At the HSE06, on the structure from r2SCAN, of the electrons alone, at long wavelengths level, CaNb2O6 (calcium metaniobate) [C2/m, #12] shows a birefringence at the HSE06 level of 0.186 and a n (HSE06) of 1.936. In the lab, CaNb2O6 (fersmite, Pbcn) shows a refractive index of 2.08 (at 589 nm, middle principal value, natural mineral, about 6 wt% rare-earth oxides and 2 wt% TiO2).

At the HSE06, on the structure from r2SCAN+rVV10, of the electrons alone, at long wavelengths level, GeTe [P63mc] shows a birefringence at the HSE06 level of 0.785 and a n (HSE06) of 3.982. Experiment gives GeTe (R3m) a refractive index of 6 (polycrystal, 298 K, zero-frequency limit, electronic part only).